Calculated properties

Ca3Te2 (R-3m); r²SCAN+rVV10; out-of-plane distance between a layer's outermost nuclei: 7.55 Å; monolayer strain on release from the crystal: -1.2 %; center-to-center distance between adjacent layers in the bulk: 10.77 Å; minimum interlayer atom–atom distance: 4.13 Å
RhNi2Te6 (P-31m); r²SCAN+rVV10; out-of-plane distance between a layer's outermost nuclei: 2.81 Å; monolayer strain on release from the crystal: -3.7 %; center-to-center distance between adjacent layers in the bulk: 5.30 Å; minimum interlayer atom–atom distance: 3.46 Å
ZnCa2O2Br2 (I4/mmm); r²SCAN+rVV10; out-of-plane distance between a layer's outermost nuclei: 5.79 Å; monolayer strain on release from the crystal: -0.4 %; center-to-center distance between adjacent layers in the bulk: 8.26 Å; minimum interlayer atom–atom distance: 3.78 Å